Computed values

MnO in #119 | r2SCAN+rVV10 | net magnetic moment per formula unit: 0.00 μB
CeAuGe in #186 | r2SCAN meta-GGA (remark: other calculations of this phase find no net moment) | net magnetic moment per formula unit: 1.00 μB
W₂Se₂IBr in #115 | HSE06+D3 | net magnetic moment per formula unit: 0.00 μB
Zn₁₅PdSn₈O₃₂ in #2 | r2SCANh | net magnetic moment per formula unit: 0.00 μB
LaCo₂PN in #63 | r2SCAN meta-GGA | net magnetic moment per formula unit: 0.00 μB
Tl4OF2 in I-42m | vdW-DF-cx | net magnetic moment per formula unit: 0.00 μB
Ti₃Rh₃Si₂P in #174 | r2SCAN+rVV10 (remark: the magnetic order is undecided) | net magnetic moment per formula unit: 0.53 μB
MoI2 in Cmce | DFT (PBEsol) | net magnetic moment per formula unit: 0.00 μB
CuMnGaSe3 in Cm | r2SCAN meta-GGA | net magnetic moment per formula unit: 0.00 μB
Zr₃MoN₅ in #26 | r2SCAN meta-GGA | net magnetic moment per formula unit: 0.00 μB
USeBr in #2 | r2SCAN+rVV10 | net magnetic moment per formula unit: 3.0 μB
Tl₂PtS₂ in #55 | r2SCANh | net magnetic moment per formula unit: 0.00 μB
Cs₉Mn₂Te₄Cl₅ in #139 | r2SCAN+rVV10 | net magnetic moment per formula unit: 0.00 μB
Hf₄CrN₅ in #87 | DFT (PBEsol) (remark: another spin order may be lower) | net magnetic moment per formula unit: 1.86 μB
TbRuAl₄Ge₂ in #166 | r2SCAN meta-GGA (remark: 4f moments left out) | net magnetic moment per formula unit: 0.00 μB
Fe₂Ru₂Pt₄Ni₅ in #8 | r2SCAN meta-GGA (remark: another spin order may be lower) | net magnetic moment per formula unit: 14.40 μB
HfMoVS₆ in #149 | r2SCAN+rVV10 (remark: another spin order may be lower) | net magnetic moment per formula unit: 3.01 μB
Hf₃Pb₂C₂ in #164 | r2SCAN meta-GGA | net magnetic moment per formula unit: 0.00 μB
ZrOSe in P-6m2 | HSE06+D3 | net magnetic moment per formula unit: 0.00 μB
Cs₂AgAu in #225 | r2SCAN meta-GGA | net magnetic moment per formula unit: 0.00 μB
Cs₂Mg₂₅H₅₂ in #121 | r2SCAN+rVV10 | net magnetic moment per formula unit: 0.00 μB
SiO(SO₄) in #97 | r2SCAN meta-GGA | net magnetic moment per formula unit: 0.00 μB
Rb4LiSn8TeBr19 in P2 | HSEsol | net magnetic moment per formula unit: 0.00 μB
Mg₂GaPN₄ in #7 | vdW-DF-cx | net magnetic moment per formula unit: 0.00 μB